Simulation summary

IrCoMnSi [P42/mmc] | r2SCAN meta-GGA | volume of the conventional unit cell 99.04 Å³ | number of atoms in the cell 8 | volume per atom 12.38 Å³